Formula  Space group  Functional  Result
Al3 Nb2 Ta1 Ti3 W3  Cmm2  GGA-PBEsol  unit cell volume 387.2 Å³; number of atoms in the cell 24; volume per atom 16.13 Å³
Al3 As4 Ga1  P-43m  PBE+D3(BJ)  unit cell volume 185.6 Å³; number of atoms in the cell 8; volume per atom 23.20 Å³
Ac1 B1 Li2 S1 Se3  Cm  GGA-PBEsol  unit cell volume 326.8 Å³; number of formula units Z 2; volume per atom 20.43 Å³
Pb2 Sr1 Te3  Immm  r²SCAN  unit cell volume 431.6 Å³; number of atoms in the cell 12